First-principles data

[LDA] MoGeC₂ [No. 156]: cell volume = 97.07 Å³, number of atoms in the cell = 8, volume per atom = 12.13 Å³
[r²SCAN] MgHfAl [No. 74]: cell volume = 227.9 Å³, number of atoms in the cell = 12